DFT results

At the PBEsol level, trigonal Fe3Co2Mn [P-3m1] shows a cell volume (6 atoms) of 66.29 Å³.